* alpha-ZrSi (Pnma), (001) surface, slab: large: DFT-r2SCAN meta-GGA (r2SCAN) adsorption energy for *H -0.27 eV